DFT results

crystal	symmetry	theory	result
YPdSb	P63mc	r²SCAN	EFG Vzz (Y) 1.60 ×10²¹ V/m²; Y quadrupolar asymmetry parameter ηQ 0.00; EFG Vzz (Pd) -0.64 ×10²¹ V/m²; Pd quadrupolar asymmetry parameter ηQ 0.00; absolute value of eQV_zz/h at the palladium nucleus 10.2 MHz; highest Pd NQR frequency 3.06 MHz
SrCaPd5Ge2	P4/mmm	r²SCAN	EFG Vzz (Sr) -0.61 ×10²¹ V/m²; Sr quadrupolar asymmetry parameter ηQ 0.00; absolute value of eQV_zz/h at the strontium nucleus 4.48 MHz; highest Sr NQR frequency 0.746 MHz; EFG Vzz (Ca) -2.08 ×10²¹ V/m²; Ca quadrupolar asymmetry parameter ηQ 0.00
cubic Ca6Pb2NH	Fm-3m	r²SCAN	EFG Vzz (Ca) -2.62 ×10²¹ V/m²; Ca quadrupolar asymmetry parameter ηQ 0.00; absolute value of eQV_zz/h at the calcium nucleus 2.58 MHz; highest Ca NQR frequency 0.553 MHz; EFG Vzz (Pb) 0.00 ×10²¹ V/m²; EFG Vzz (N) 0.00 ×10²¹ V/m²
hexagonal La2Pd2GeBi	P-6m2	r²SCAN	EFG Vzz (La) -0.95 ×10²¹ V/m²; La quadrupolar asymmetry parameter ηQ 0.00; absolute value of eQV_zz/h at the lanthanum nucleus 4.72 MHz; highest La NQR frequency 1.01 MHz; EFG Vzz (Ge) -3.61 ×10²¹ V/m²; Ge quadrupolar asymmetry parameter ηQ 0.00
trigonal YPt2In2	P-3m1	r²SCAN	EFG Vzz (Y) 14.9 ×10²¹ V/m²; Y quadrupolar asymmetry parameter ηQ 0.00; EFG Vzz (In) -17.3 ×10²¹ V/m²; In quadrupolar asymmetry parameter ηQ 0.00; absolute value of eQV_zz/h at the indium nucleus 323 MHz; highest In NQR frequency 53.8 MHz
tetragonal V5W2Fe	I4/mmm	r²SCAN	EFG Vzz (W) 9.36 ×10²¹ V/m²; W quadrupolar asymmetry parameter ηQ 0.00; EFG Vzz (Fe) 1.05 ×10²¹ V/m²; Fe quadrupolar asymmetry parameter ηQ 0.00
triclinic Ag4Br2Cl5	P-1	r2SCAN+rVV10	EFG Vzz (Br) 46.1 ×10²¹ V/m²; Br quadrupolar asymmetry parameter ηQ 0.59; absolute value of eQV_zz/h at the bromine nucleus 344 MHz; highest Br NQR frequency 182 MHz
cubic Sc12Co6Te	Im-3	r²SCAN	EFG Vzz (Sc) -3.02 ×10²¹ V/m²; Sc quadrupolar asymmetry parameter ηQ 0.60; absolute value of eQV_zz/h at the scandium nucleus 16.0 MHz; highest Sc NQR frequency 3.31 MHz; EFG Vzz (Co) 5.22 ×10²¹ V/m²; Co quadrupolar asymmetry parameter ηQ 0.74
rhombohedral SrRhZnIn	R3m	r²SCAN	EFG Vzz (Zn) 8.09 ×10²¹ V/m²; Zn quadrupolar asymmetry parameter ηQ 0.00; absolute value of eQV_zz/h at the zinc nucleus 23.9 MHz; highest Zn NQR frequency 7.16 MHz; EFG Vzz (In) 0.21 ×10²¹ V/m²; In quadrupolar asymmetry parameter ηQ 0.00
triclinic Au7Al2Sn2	P-1	r²SCAN	EFG Vzz (Al) 1.90 ×10²¹ V/m²; Al quadrupolar asymmetry parameter ηQ 0.31; absolute value of eQV_zz/h at the aluminum nucleus 6.75 MHz; highest Al NQR frequency 1.99 MHz; EFG Vzz (Sn) 6.17 ×10²¹ V/m²; Sn quadrupolar asymmetry parameter ηQ 0.86
monoclinic C9H13NO6S	P21	r2SCAN+rVV10	EFG Vzz (N) 2.81 ×10²¹ V/m²; N quadrupolar asymmetry parameter ηQ 0.26; absolute value of eQV_zz/h at the nitrogen nucleus 1.39 MHz; highest N NQR frequency 1.13 MHz; EFG Vzz (S) 2.08 ×10²¹ V/m²; S quadrupolar asymmetry parameter ηQ 0.53
monoclinic Np(HF2)F4	C2/m	r2SCAN+rVV10	EFG Vzz (H) 1.07 ×10²¹ V/m²; H quadrupolar asymmetry parameter ηQ 0.07; absolute value of eQV_zz/h at the hydrogen nucleus 0.074 MHz; highest H NQR frequency 0.057 MHz
CaLaRhPt	Amm2	r²SCAN	EFG Vzz (Ca) -1.26 ×10²¹ V/m²; Ca quadrupolar asymmetry parameter ηQ 0.33; absolute value of eQV_zz/h at the calcium nucleus 1.24 MHz; highest Ca NQR frequency 0.264 MHz
tetragonal Y5BiTe4	I4/mmm	r2SCAN+rVV10	EFG Vzz (Bi) 1.94 ×10²¹ V/m²; Bi quadrupolar asymmetry parameter ηQ 0.00; absolute value of eQV_zz/h at the bismuth nucleus 19.8 MHz; highest Bi NQR frequency 3.29 MHz
triclinic NaFeP2O8	P-1	r2SCAN+U	EFG Vzz (Na) -1.24 ×10²¹ V/m²; Na quadrupolar asymmetry parameter ηQ 0.76; absolute value of eQV_zz/h at the sodium nucleus 3.12 MHz; highest Na NQR frequency 1.71 MHz; EFG Vzz (Fe) -2.04 ×10²¹ V/m²; Fe quadrupolar asymmetry parameter ηQ 0.20
orthorhombic RbRuOsO6	Imma	r²SCAN	EFG Vzz (Rb) -1.70 ×10²¹ V/m²; Rb quadrupolar asymmetry parameter ηQ 0.76; absolute value of eQV_zz/h at the rubidium nucleus 5.49 MHz; highest Rb NQR frequency 2.99 MHz; EFG Vzz (Ru) -4.59 ×10²¹ V/m²
rhombohedral Sr2LaNi9	R-3m	r²SCAN	EFG Vzz (Sr) -1.18 ×10²¹ V/m²; Sr quadrupolar asymmetry parameter ηQ 0.00; absolute value of eQV_zz/h at the strontium nucleus 8.73 MHz; highest Sr NQR frequency 1.45 MHz; EFG Vzz (La) 12.7 ×10²¹ V/m²; La quadrupolar asymmetry parameter ηQ 0.00
tetragonal Sr2Ir4Sn3Bi	P-4m2	r²SCAN	EFG Vzz (Sr) 1.97 ×10²¹ V/m²; Sr quadrupolar asymmetry parameter ηQ 0.51; absolute value of eQV_zz/h at the strontium nucleus 14.5 MHz; highest Sr NQR frequency 2.37 MHz; EFG Vzz (Bi) -26.3 ×10²¹ V/m²; Bi quadrupolar asymmetry parameter ηQ 0.00
Ba2MgGa	Cmcm	r²SCAN	EFG Vzz (Ba) 4.91 ×10²¹ V/m²; absolute value of eQV_zz/h at the barium nucleus 28.0 MHz; highest Ba NQR frequency 14.1 MHz
hexagonal BaGa12O19	P63mc	r²SCAN	EFG Vzz (Ba) -3.23 ×10²¹ V/m²; Ba quadrupolar asymmetry parameter ηQ 0.00; absolute value of eQV_zz/h at the barium nucleus 18.4 MHz; highest Ba NQR frequency 9.21 MHz
HfTi6Nb	Amm2	r²SCAN	EFG Vzz (Hf) 6.12 ×10²¹ V/m²; Hf quadrupolar asymmetry parameter ηQ 0.18; absolute value of eQV_zz/h at the hafnium nucleus 499 MHz; highest Hf NQR frequency 107 MHz; EFG Vzz (Nb) -1.83 ×10²¹ V/m²; Nb quadrupolar asymmetry parameter ηQ 0.61
tetragonal ScMg	P4/nmm	r²SCAN	EFG Vzz (Sc) 0.11 ×10²¹ V/m²; Sc quadrupolar asymmetry parameter ηQ 0.00; absolute value of eQV_zz/h at the scandium nucleus 0.582 MHz; highest Sc NQR frequency 0.125 MHz; EFG Vzz (Mg) -0.12 ×10²¹ V/m²; Mg quadrupolar asymmetry parameter ηQ 0.00
triclinic C11H9Cl2NO6	P-1	r2SCAN+rVV10	EFG Vzz (N) 1.96 ×10²¹ V/m²; N quadrupolar asymmetry parameter ηQ 0.25; absolute value of eQV_zz/h at the nitrogen nucleus 0.967 MHz; highest N NQR frequency 0.786 MHz
hexagonal CaAg3Al	P63/mmc	r²SCAN	EFG Vzz (Ca) -2.03 ×10²¹ V/m²; Ca quadrupolar asymmetry parameter ηQ 0.00; absolute value of eQV_zz/h at the calcium nucleus 2.01 MHz; highest Ca NQR frequency 0.430 MHz; EFG Vzz (Ag) -10.2 ×10²¹ V/m²; Ag quadrupolar asymmetry parameter ηQ 0.09